Calculated properties

At the LDA level, ordered Zr0.5Ti0.5Te2 (space group #10) shows a mean atomic volume of 27 A^3/atom.
At the r2SCAN level, NaIn(SeO3)2 (space group #62) shows a per-atom electron population of the occupied O(2p) states of 4.9 and a barycentre of the filled part of the O 2p band referenced to the valence band edge E_v of -2.46 eV.